SCAN predicts that Ru2B3 (space group No. 194) has an electronic density of states near the Fermi level (within about 0.2 eV) of 0.172 states/eV per atom.

r²SCAN+rVV10 predicts that BeRb3Cl5 (space group No. 140) has a V_zz at the Be nucleus of -0.014 ×10²¹ V/m², an electric field gradient asymmetry η at the beryllium nucleus of 0.00, a magnitude of C_Q(Be) of 0.018 MHz and a frequency of the uppermost Be NQR line of 0.009 MHz.

HSE06 hybrid DFT gives SnMgLu6O12 (space group No. 148) a D_calc of 8.52 g/cc and an energy above the convex hull of competing phases of 50 meV per atom.

r2SCAN meta-GGA gives In2ZrMg (space group No. 123) a CIELAB lightness L* of 78, an a* of 1, a CIELAB yellow-blue coordinate b* of -1 and a colour coordinate C* (CIELAB) of 1.